Simulation summary

Task: estimate the DFT-LDA result for pyrite-type PtSb$_{2}$.
Answer: conventional cell volume (Z = 4) 269.5 Å³

Task: estimate the SevenNet-0+D3(BJ) (machine-learned potential) result for MgHg4Se4Te (space group I-4m2).
Answer: volume of the conventional unit cell (20 atoms) 597.6 Å³